Computed values

- FeLa₈Ni₂ (C2/m, monoclinic): r2SCAN nearest neighbours (La–Fe) 2.66 Å, nearest neighbours (La–Ni) 2.68 Å